DFT results

According to rMS-RPBEl, intermetallic La₄Au₂Zn₅Ag (Fmm2, no. 42) (remark: doubtful: it includes the strain energy of another functional's geometry) has an energy of mixing from La2AuAg3 and La2AuZn3 in the Pmm2 structure of -8.455 meV/atom.